1. CrAsS<sub>3</sub> (P-1): Boltzmann equation in r2SCAN+rVV10 (remark: without scattering by spins) anisotropy factor κ<sub>lat</sub>(max)/κ<sub>lat</sub>(min) at T = 300 K from the BTE with the r2SCAN meta-GGA 5.58, smallest principal value of the lattice thermal conductivity tensor at 300 K from r²SCAN with van der Waals interactions 1.38 W/mK, r2SCAN BTE lattice thermal conductivity at 300 K, averaged over x, y and z 5.38 W/mK
2. HfTi2N4 (Cmcm): Boltzmann equation in r2SCAN (remark: without scattering by electrons; metallic, and in good metals electrons carry most of the heat; the lattice part leaves out scattering by electrons, so may be too high) anisotropy factor κ<sub>lat</sub>(max)/κ<sub>lat</sub>(min) at T = 300 K from the BTE with the r2SCAN meta-GGA 2.67, r2SCAN phonon thermal conductivity κ<sub>ph</sub> in the direction of poorest heat conduction at 300 K 5.16 W/mK, r2SCAN BTE lattice thermal conductivity at 300 K, averaged over x, y and z 8.08 W/mK
3. Hg2PbGeP4 (I-4): Boltzmann equation in r2SCAN (remark: without scattering by electrons; metallic, and in good metals electrons carry most of the heat; the lattice part leaves out scattering by electrons, so may be too high) anisotropy factor κ<sub>lat</sub>(max)/κ<sub>lat</sub>(min) at T = 300 K from the BTE with the r2SCAN meta-GGA 1.07, 300 K lattice thermal conductivity (LTC) in the lowest-κ direction from r2SCAN Boltzmann transport calculations 1.67 W/mK, lattice thermal conductivity (κ<sub>xx</sub> + κ<sub>yy</sub> + κ<sub>zz</sub>)/3 at 300 K in r2SCAN 1.75 W/mK
4. Sc<sub>4</sub>Ga<sub>2</sub>O (I4/mmm): Boltzmann equation in r2SCAN (remark: without scattering by electrons; metallic, and in good metals electrons carry most of the heat; the lattice part leaves out scattering by electrons, so may be too high) anisotropy factor κ<sub>lat</sub>(max)/κ<sub>lat</sub>(min) at T = 300 K from the BTE with the r2SCAN meta-GGA 2.93, 300 K lattice thermal conductivity (LTC) in the lowest-κ direction from r2SCAN Boltzmann transport calculations 2.85 W/mK, r2SCAN BTE lattice thermal conductivity at 300 K, averaged over x, y and z 6.53 W/mK, average lattice thermal conductivity at 300 K for a grain size of 20 nm (r2SCAN) 3.14 W/mK